First-principles data

r2SCAN meta-GGA predicts that O$_{10}$Si$_3$Sr$_2$Zr (space group P-1) (remark: without LO-TO splitting) has an ω$_{max}$(Γ) of 984 cm^-1. r2SCAN meta-GGA gives Al$_2$N$_9$Ti$_8$ (space group P3m1) (no spin) a volume of 10 Å³/atom. G0W0 with the Bethe-Salpeter equation (from r²SCAN) gives CsLiCrO4 (space group F-43m) a lowest direct exciton energy (G0W0+BSE) of 2.66 eV and a lowest singlet exciton binding energy based on G0W0 quasiparticle energies of 3.35 eV. PBEsol on HSE06 bands + SOC gives rock-salt SeSr (+6.75% shear strain between [001] and [110]) an isotropic average of the electron mobility at T = 300 K of 53.86 cm² V⁻¹ s⁻¹ and a p-type carrier mobility at 300 K (orientational average) of 36.03 cm² V⁻¹ s⁻¹. DFT (PBE) gives BiBr$_6$Rb$_3$ (space group P2$_1$/c) a volume of 42 Å³/atom. r2SCAN meta-GGA gives Al$_2$La$_2$NiY$_4$ (space group Immm) an E$_f$ of -0.2 eV atom⁻¹. HSE06 hybrid DFT predicts that Ba2MgWN4 (space group I-4) has a net magnetization of 0.0 μB per atom. DD-r²SCANH with spin-orbit coupling predicts that AgCs$_2$NbS$_4$ (space group Fddd) has an excess of the smallest direct bandgap over the fundamental bandgap at the DD-r2SCANH level of 0.17 eV. r²SCAN+U predicts that Ca$_3$FeO$_6$Rh (space group R-3c) (remark: the magnetic order is undecided) has a highest magnetic moment on any atom of 3.94 μ_B. r²SCAN+rVV10 predicts that I$_3$InO$_9$ (space group R-3) has a density ρ of 5.54 g/cc, an E$_{hull}$ (compound itself excluded from the hull) of -33 meV/atom and a cohesion energy of 3.17 eV atom⁻¹. DFT (PBE) predicts that Br$_2$HLu (space group P6$_3$/mmc) has a volume of 25 Å³/atom. r2SCAN meta-GGA predicts that Au$_7$Nb$_5$ (space group P-6m2) has a net magnetization of 0.0 μB per atom. PET-OMAD-S (machine-learned potential) gives 2H-CuO$_2$Sc (space group P6$_3$/mmc) a frequency of the lowest Γ-point optical mode (negative values denote imaginary frequencies) of 28.71 cm^-1. r²SCAN+rVV10 predicts that BrInO (space group Pmmn) has a net magnetization of 0.0 μB per atom. r²SCAN+D3(BJ) predicts that a sheet of Mo2S3Se (space group Pm) (4 layers) has a cleavage energy of 0.5 J m-2. RPBE+SOC gives ordered CoGe$_{0.5}$Si$_{0.5}$ (space group P2$_1$) a D(E) averaged from about 0.4 eV below to about 0.4 eV above E$_F$ of 0.446 states/eV per atom. DFT (PBE) gives TaNbRu2 (space group P4/mmm) a volume of 16 Å³/atom. r²SCAN+U gives CrMn$_3$O$_6$ (space group C2/m) a density ρ of 4.73 g/cc and an E$_{hull}$ (compound itself excluded from the hull) of 107 meV/atom. HSE06 hybrid DFT gives α-O$_5$TiY$_2$ a net magnetization of 0.0 μB per atom. HSE06 hybrid DFT predicts that H$_2$ILuO$_5$ (space group P1) has a calculated band-gap energy of 4.9 eV. r²SCAN+rVV10 predicts that Be$_4$CaLaRu$_4$ (space group P4/mmm) has a density ρ of 6.50 g/cc, a cohesion energy of 4.91 eV atom⁻¹ and a DOS at E$_F$ of 0.62 per eV per atom. HSE06+D3 predicts that Tl2CuGaS3 (space group Cm) has a calculated band-gap energy of 1.5 eV. r2SCAN meta-GGA predicts that Co$_3$Pt (space group I4/mmm) has a density ρ of 12.71 g/cc, a cohesion energy of 5.03 eV atom⁻¹ and a DOS at E$_F$ of 0.796 per eV per atom. r2SCAN meta-GGA predicts that KLuO$_7$Ta$_2$ (space group I-4m2) has a density ρ of 7.69 g/cc, an E$_{hull}$ (compound itself excluded from the hull) of 61 meV/atom and a cohesion energy of 6.92 eV atom⁻¹.